First-principles data

| compound | space group | system | method | result |
|---|---|---|---|---|
| tetragonal VLiBeO4 | I-4, no. 82 | +1.5% biaxial strain in the (100) plane | r²SCAN | lowest zone-centre optic mode frequency (negative when imaginary) 223.8 cm-1; direction-averaged optical dielectric constant 3.320; static refractive index n(0) averaged over directions 1.822 |
| rhombohedral Sn2Au | R-3m, no. 166 | - | r²SCAN | lowest zone-centre optic mode frequency (negative when imaginary) 89.18 cm-1 |
| tetragonal Pb4CGe3 | P-4m2, no. 115 | -3% biaxial strain in the (001) plane | MACE-MPA-0 (machine-learned potential) | lowest zone-centre optic mode frequency (negative when imaginary) 31.80 cm-1 |
| tetragonal ZrGeSb | P4/nmm, no. 129 | +1% uniaxial strain along [001] | r²SCAN | lowest zone-centre optic mode frequency (negative when imaginary) 96.77 cm-1 |
| trigonal Nb2Ta2CN | P3m1, no. 156 | -2% biaxial strain in the (11-20) plane | r²SCAN | lowest zone-centre optic mode frequency (negative when imaginary) 73.97 cm-1 |
| NaGaI4 | I-4 | - | GGA-PBEsol | lowest zone-centre optic mode frequency (negative when imaginary) 19.91 cm-1; direction-averaged optical dielectric constant 3.584; static refractive index n(0) averaged over directions 1.893; n_e − n_o 0.021 |
| RbAg2PS4 | I-42m | on the lattice of KAg2PS4 | GGA-PBEsol | lowest zone-centre optic mode frequency (negative when imaginary) 26.69 cm-1; direction-averaged optical dielectric constant 6.360; static refractive index n(0) averaged over directions 2.522 |
| tetragonal NiPdLaP2 | I-4m2, no. 119 | - | MACE-MPA-0 (machine-learned potential) | lowest zone-centre optic mode frequency (negative when imaginary) 54.37 cm-1 |